First-principles data

## Mg₂GdPd (I4/mmm)
HSE results
longitudinal sound velocity v_l (polycrystalline): 3.353 km/s
v_t (polycrystal): 1.112 km/s
θ_D from the mean sound velocity: 136.8 K

## Zn2TiGeO6 (R3)
BEEF-vdW results
longitudinal sound velocity v_l (polycrystalline): 7.117 km/s
v_t (polycrystal): 3.871 km/s
θ_D from the mean sound velocity: 589.9 K

## RuRhCdSn (F4̄3m)
PET-OMat-S (machine-learned potential) results
longitudinal sound velocity v_l (polycrystalline): 4.756 km/s
v_t (polycrystal): 2.473 km/s
θ_D from the mean sound velocity: 321.9 K

## RuIr₃S₈ (R3̄)
GGA-PBEsol results
longitudinal sound velocity v_l (polycrystalline): 6.214 km/s
v_t (polycrystal): 3.542 km/s
θ_D from the mean sound velocity: 475.3 K

## V₃Zn₆AlGa₂ (C2/m)
GGA-PBEsol results
longitudinal sound velocity v_l (polycrystalline): 5.869 km/s
v_t (polycrystal): 3.440 km/s
θ_D from the mean sound velocity: 476.8 K

## Al₅As₂Sb₃ (Imm2)
GGA-PBEsol results
longitudinal sound velocity v_l (polycrystalline): 5.024 km/s
v_t (polycrystal): 2.822 km/s
θ_D from the mean sound velocity: 313.6 K